Computed values

- CsKCa2Bi2 in P4mm: HSE06 unit cell volume (6 atoms) 262.8 Å³
- Zn3Cd5SeTe7 in Pmm2: PBEsol volume of the conventional unit cell 495.5 Å³, number of formula units Z 1